Computed values

formula  space group  case  method  lowest optical phonon at the zone centre (negative if imaginary) [cm⁻¹]
AsF$_{3}$  Pna2$_{1}$  at p = 1.5 GPa  PET-MAD-S 1.6+D3(BJ) (machine-learned potential)  13.56
GaPt$_{2}$CaSr  Imm2  -  HSEsol  87.67